DFT results

r²SCAN+rVV10 run on C6H4B2O4 in Pbca finished: cell volume = 631.0 Å³, number of formula units Z = 4, volume per atom = 9.860 Å³
PET-OMAD-S (machine-learned potential) run on SrAuSn in P-6m2 finished: unit cell volume (Z = 1) = 79.02 Å³
r2SCAN run on Sr2Zn2Sn intermetallic in C2/m finished: unit cell volume (Z = 4) = 568.2 Å³, volume per atom = 28.41 Å³
r²SCAN+rVV10 run on barium indium oxide Ba3InO in Pm-3m finished: unit cell volume (Z = 1) = 164.1 Å³, volume per atom = 32.82 Å³
CHGNet 0.3.0 (machine-learned potential) run on Sc3Al2N5 in I4/mmm finished: cell volume (20 atoms) = 208.7 Å³, volume per atom = 10.43 Å³
MACE-MPA-0 (a learned potential that was trained on PBE), at its own relaxed structure and not DFT's run on zirconium silicide ZrSi2 in Cmcm finished: unit cell volume (Z = 4) = 200.5 Å³
r2SCAN run on Cu2SiSe2S in Cmc21 finished: volume of the unit cell = 467.5 Å³, number of formula units Z = 4
MEAM (force field) run on L12 NiPt3 in Pm-3m finished: volume of the unit cell (4 atoms) = 56.32 Å³
r2SCAN run on Zr2GeSeS4 in Pnma finished: unit-cell volume = 815.7 Å³, number of formula units Z = 4, volume per atom = 25.49 Å³
r2SCAN run on rubidium platinum oxide Rb3PtO4 in I4/mmm finished: volume of the unit cell (16 atoms) = 321.9 Å³, volume per atom = 20.12 Å³
PBEsol run on Ge5C3 in P3m1 finished: unit-cell volume (Z = 1) = 117.8 Å³
r²SCAN+rVV10 run on calcium vanadium oxide CaVO2 in R-3m finished: conventional cell volume (hexagonal axes, 12 atoms) = 136.1 Å³
PBE run on hcp Os finished: unit-cell volume = 28.54 Å³, number of atoms in the cell = 2
r2SCAN run on NbFeRh6 intermetallic in P4/mmm finished: conventional cell volume (Z = 1) = 112.0 Å³
r²SCAN+SOC run on SrPdP in Amm2 finished: unit cell volume (6 atoms) = 132.2 Å³, volume per atom = 22.03 Å³
LAK run on SrGa2 intermetallic in P6/mmm finished: volume of the unit cell = 79.76 Å³, number of formula units Z = 1
r2SCAN run on cubic BAs in F-43m finished: unit cell volume (Z = 4) = 109.4 Å³, volume per atom = 13.68 Å³
PBE run on GaBAsSb in R3m finished: unit cell volume (hexagonal axes, 12 atoms) = 253.2 Å³
LDA run on Ba2Sb2O5 in P21/c finished: cell volume (Z = 2) = 300.7 Å³, volume per atom = 16.71 Å³
HSEsol run on ordered LaTa0.5Nb0.5P2O12S in P1 finished: volume of the unit cell (34 atoms) = 528.7 Å³
r²SCAN, at 300 K with vibrations run on Au in Fm-3m finished: unit cell volume = 71.36 Å³, number of atoms in the cell = 4
r2SCAN run on Sc4IrCu3 intermetallic in P4/mmm finished: unit cell volume (Z = 1) = 134.8 Å³
r2SCAN run on FeIr3 intermetallic in Pm-3m finished: unit cell volume (Z = 1) = 55.12 Å³, volume per atom = 13.78 Å³
PBEsol run on Nb2Ru3Al intermetallic in Cmmm finished: unit cell volume (12 atoms) = 176.6 Å³